Computed values

- C14H11N2NdO11 in P-1: r2SCAN+rVV10 (remark: 4f levels left out) distance to the convex hull 161 meV/atom, mass density 2.29 g/cm³